r²SCAN run on tetragonal Hf2TiIn [#123] finished: 400–700 nm absorption cross section per volume of a sphere in water in the small-particle limit = 12 μm²/μm³, 700–1350 nm absorption cross section per volume of a sphere in water in the small-particle limit = 4.7 μm²/μm³